Calculated properties

Within r2SCAN+D4, zircon-type NbBO4 is found to have a unit cell volume of 211.9 Å³, a number of atoms in the cell of 24 and a volume per atom of 8.830 Å³. Within r2SCAN+D3(BJ), CdN3 in No. 14 is found to have a volume of the unit cell of 236.0 Å³, a number of formula units Z of 4 and a volume per atom of 14.75 Å³.